DFT results

- Cs2AgSbCl6 double perovskite [Fm-3m]: G0W0@r2SCAN calculated difference between the direct and fundamental G0W0 band gaps without excitonic effects 1.17 eV
- Ag1 In1 Te3 Zn1 [C222, no. 21]: G0W0@r2SCAN calculated difference between the direct and fundamental G0W0 band gaps without excitonic effects 0.00 eV